Simulation summary

According to r2SCANh, TiSi2O6 (space group P43212) has a total spin moment per formula unit of 0.00 μB. At the DFT-r2SCAN level, Fe6Zn2Ga (space group C2/m, #12) shows a total spin moment per formula unit of 15.1 μB.